First-principles data

With r²SCAN with HSE06 band edges, we obtain for a C-for-O substitution in W2O3(PO4)2 (Pnma) (Wyckoff site 4c, atomic coordinates 0.33, 0.25, 0.52) (remark: further charges may be stable) an emission width at 300 K (hole capture at charge +1) of 0.85 eV.